First-principles data

## ZnPtLa₂ (P2₁/m, #11)
r²SCAN results
mean Bader charge (La): 1.33 e
mean Bader charge (Pt): -1.89 e
mean Bader charge (Zn): -0.78 e

## ordered CdSe₀.₂S₀.₈ (R3m, #160), S_Cd, Wyckoff position 3a (0, 0, 0.8)
r2SCAN+rVV10 with HSE06 band edges results
remark: further charges may be stable
emission width at 300 K (electron capture at charge +1): 0.40 eV